First-principles data

Task: estimate the HSEsol result for monoclinic LiGaGe2Se6 (Cc).
Answer: static permittivity 8.9

Task: estimate the r²SCAN+rVV10, with HSE06's ε∞ result for orthorhombic barium copper oxide (Ba2CuO3) (Immm).
Answer: static permittivity 14.8

Task: estimate the r²SCAN and r²SCAN+rVV10 result for monoclinic AlPSe4 (C2/c).
Answer: static permittivity 6.4

Task: estimate the DFT (r2SCAN) result for rhombohedral CsTe2O6 (R-3m).
Answer: static permittivity 22.1

Task: estimate the DFT (PBEsol) result for monoclinic strontium calcium tin telluride (Sr2CaSnTe4) (P2/m).
Answer: static permittivity 19.3

Q: What does r²SCAN+D4 give for Zn4Se3Te (I-42m)?
A: The static permittivity is 9.7.

Task: estimate the DFT (r2SCAN) result for RbAlF4 (P4/mmm).
Answer: static permittivity 6.6

Q: What does DFT (PBEsol) give for orthorhombic Na2MgZnB2N4 (C222)?
A: The static permittivity is 8.3.

Task: estimate the r²SCAN+U and HSE06 result for 2H-AgFeO2 (P63/mmc).
Answer: static permittivity 13.5

Task: estimate the DFT (PBEsol) result for orthorhombic Cs4Au2SbAs (Amm2) (remark: doubtful).
Answer: static permittivity 13.4

Q: What does DFT (r2SCAN) give for monoclinic strontium scandium oxide (Sr2Sc2O5) (C2/m)?
A: The static permittivity is 13.4.

Task: estimate the DFT (r2SCAN) result for LiBO2 (I-42d).
Answer: static permittivity 7.7

Q: What does r²SCAN and r²SCAN+rVV10 give for trigonal GaSiAsS (P3m1)?
A: The static permittivity is 9.1.

Task: estimate the DFT (r2SCAN) result for monoclinic AgAlSeS (Cc).
Answer: static permittivity 8.1

Q: What does DFT (PBEsol) give for monoclinic aluminum gallium selenide (Al3GaSe6) (Cm)?
A: The static permittivity is 8.0.

Task: estimate the DFT (r2SCAN) result for Li8Nb2O9 (P-1).
Answer: static permittivity 19.8

Q: What does r²SCAN and HSE06 give for rhombohedral lithium osmium fluoride (LiOsF6) (R-3)?
A: The static permittivity is 5.4.

Task: estimate the revPBE+D3 result for monoclinic neodymium titanium oxide (Nd2Ti2O7) (P21).
Answer: static permittivity 38.7
Experimentally, Nd2Ti2O7 (P21) has a static permittivity of 36 (ceramic, at 9.1 GHz).

Task: estimate the DFT (r2SCAN) result for orthorhombic strontium zirconium fluoride (SrZrF6) (Cmme) (remark: has imaginary modes).
Answer: static permittivity 10.6